DFT results

According to r2SCAN meta-GGA, cubic SrAl7 (space group Fm-3m, No. 225) has a unit cell volume (Z = 4) of 609.9 Å³ and a volume per atom of 19.06 Å³.
At the DFT (PBEsol) level, tetragonal Ba3LaN4 (space group I4/mmm, No. 139) shows a conventional cell volume of 330.5 Å³ and a number of atoms in the cell of 16.
According to r2SCAN meta-GGA, monoclinic CuAgZnSnS4 (space group P2_1, No. 4) has a unit cell volume of 343.2 Å³ and a number of formula units Z of 2.
At the vdW-DF level, AgInS2 (space group P-4m2) shows a volume of the conventional unit cell of 108.8 Å³ and a number of formula units Z of 1.
At the DFT (PBE) level, cubic Li16Hf6Fe7 (space group Fm-3m, No. 225) shows a conventional cell volume of 1770 Å³ and a number of atoms in the cell of 116.
According to DFT (PBEsol), rhombohedral Pb4CdS5 (space group R-3m, No. 166) has a volume of the unit cell (hexagonal axes, 30 atoms) of 731.8 Å³.
At the HSE06 hybrid DFT level, monoclinic TlMoCl4 (space group C2/m, No. 12) shows a volume of the unit cell of 699.1 Å³, a number of formula units Z of 4 and a volume per atom of 29.13 Å³.
At the DFT (PBEsol) level, MgVN2 (space group R-3m) shows a cell volume V (hexagonal axes, 12 atoms) of 108.1 Å³ and a volume per atom of 9.007 Å³.
At the DFT (PBE) level, rhombohedral Mg2SnSiO6 (space group R3, No. 146) shows a volume of the unit cell (hexagonal axes) of 315.1 Å³ and a number of formula units Z of 3.
At the MS2 level, Fe5Co3PtNi (space group P4mm) shows a conventional cell volume (Z = 1) of 116.6 Å³.
According to DFT (PBEsol), CaF2-type UN2 has a unit cell volume (Z = 4) of 142.6 Å³.
According to r2SCAN meta-GGA, tetragonal Sr2Au4In3Bi (space group P-4m2, No. 115) has a unit-cell volume (Z = 1) of 259.2 Å³.